PBE predicts that ZrFe$_4$Sb$_2$ in No. 136 has a volume of the conventional unit cell of 224.1 Å³ and a number of atoms in the cell of 14.
PBEsol gives ZrTi2N3 in Fmmm a conventional cell volume (Z = 4) of 246.8 Å³.